Calculated properties

Si2Te3 (C2/m) / r2SCAN meta-GGA / unit cell volume (20 atoms): 739.2 Å³
Li2BiSbO6 (P2/c) / r2SCAN meta-GGA / cell volume: 230.4 Å³ / number of atoms in the cell: 20
sodium calcium lanthanum selenide Na3CaLaSe4 (P-43m) / GGA-PBE / volume of the unit cell: 299.9 Å³ / number of formula units Z: 1 / volume per atom: 33.33 Å³
sodium cobalt oxide Na2Co5O10 (P2_1/m) / r²SCAN+U+rVV10 / conventional cell volume (Z = 2): 372.6 Å³
vanadium manganese arsenide VMn2As (Fm-3m) / r2SCAN meta-GGA / conventional cell volume: 228.3 Å³ / number of formula units Z: 4
potassium tin hydride K2SnH6 (Fm-3m) / GGA-PBEsol / cell volume V: 524.3 Å³ / number of atoms in the cell: 36
tantalum aluminum carbide Ta4AlC3 (P6_3/mmc) / GGA-PBEsol / cell volume V: 200.8 Å³ / number of formula units Z: 2
sodium silver sulfide NaAgS (Cmme) / MACE-MPA-0 (machine-learned potential) / cell volume V (Z = 4): 300.1 Å³ / volume per atom: 25.01 Å³
Cu2BiAlOSe3 (P1) / GGA-PBEsol (remark: doubtful: it relaxed to a cell whose proportions differ from the given one's by over 8%) / cell volume V: 159.7 Å³ / number of formula units Z: 1
V2GaSn2 (Cmce) / GGA-PBE / unit-cell volume (Z = 8): 717.2 Å³
Ba4B11O20F (Cmc21) / r²SCAN+D4 / cell volume V (144 atoms): 1728 Å³
BiAuO3 (Pbcm) / HSE06 hybrid DFT / volume of the conventional unit cell: 299.6 Å³ / number of formula units Z: 4 / volume per atom: 14.98 Å³
Be2Hg2STe3 (Pmm2) / BLYP+D4 / conventional cell volume: 208.3 Å³ / number of formula units Z: 1
barium strontium aluminum fluoride BaSrAl2F10 (C2) / GGA-PBEsol / cell volume V: 435.3 Å³ / number of atoms in the cell: 28 / volume per atom: 15.55 Å³
cerium rhodium silicide CeRh6Si4 (P-6m2) / r2SCAN meta-GGA / cell volume V (Z = 1): 159.7 Å³
tungsten ruthenium silicide WRuSi (Pnma) / r2SCAN meta-GGA / cell volume (12 atoms): 166.4 Å³